r2SCAN+rVV10 shifted to the HSE06 gap run on CdGaBr5 [C2/c] finished: optical absorption edge at 1 μm⁻¹ (direct transitions only) = 3.26 eV, calculated E_onset − Eg = 0.31 eV, optical absorption edge at 10 μm⁻¹ (direct transitions only) = 4.28 eV, absorption coefficient at 589 nm from direct transitions = 0.00 per μm, theoretical maximum power conversion efficiency of a 0.5 μm thick solar cell from direct absorption = 2.3 %
r2SCAN run on Zr2Al3C4 [P63/mmc] finished: reflectivity for light of wavelength 450 nm = 30 %, reflectivity for light of wavelength 550 nm = 33 %, reflectivity for light of wavelength 633 nm = 36 %, reflectivity for light of wavelength 650 nm = 37 %
r2SCAN + SOC run on TlSbO2 [C2/c] finished: valence-band spin splitting Δv = 0.00 meV, valence-band spin-splitting constant = 0.00 eV Å, spin splitting ΔCB = 0.00 meV, k-linear conduction-band spin-splitting coefficient = 0.00 eV Å
r2SCAN run on YIr4Sn6 [I-42m] (remark: metallic, and in good metals electrons carry most of the heat) finished: B/G = 2.26, longitudinal acoustic velocity = 4.45 km/s, shear-wave speed cs = 2.35 km/s, average sound speed v_avg = 2.62 km/s, Debye temperature TD = 281 K, amorphous limit of the lattice thermal conductivity = 0.66 W/m-K
r2SCAN with HSE06 band edges run on Pb2NbO2(SeO3)2Cl [P21], Cl vacancy, in the growth that favours it most (remark: further charges may be stable) finished: formation energy with the Fermi level at midgap = 0.34 eV
r2SCAN run on Ca5Y3S8 [R-3m], neutral Y vacancy, 32-atom cell finished: DOS near EF (about ±0.4 eV) = 0.201 states/eV per atom
r2SCAN + SOC run on Bi3O4F [P2/c], valence-band holes finished: thermopower at 600 K for a doping level of 1e+18 cm⁻³ = 686 μV/K, thermopower at 600 K for a doping level of 1e+19 cm⁻³ = 488 μV/K, thermopower at 600 K for a doping level of 1e+20 cm⁻³ = 290 μV/K, thermopower at 600 K for a doping level of 1e+21 cm⁻³ = 101 μV/K
HSE06 + SOC run on SrCaMgAs2 [Cmc21], valence-band holes finished: (S²σ/τ)_max at T = 600 K subject to abs(S) ≥ 100 μV/K = 9.0 ×10¹⁰ W/(m K² s), (S²σ/τ)_max at T = 900 K subject to abs(S) ≥ 100 μV/K = 19 ×10¹⁰ W/(m K² s)